Calculated properties

CaSn2S3 [P-3m1]
functional: PET-MAD-S 1.6 (machine-learned potential)
unit cell volume: 146.8 Å³
number of formula units Z: 1
volume per atom: 24.47 Å³